Crystal, Symmetry, Functional, Formation energy [eV/atom]
Ca2ZrPt7P3, I-4m2, GGA-PBEsol, -1.1
orthorhombic CaYIr2Al, "Imm2, orthorhombic", r2SCAN meta-GGA, -0.8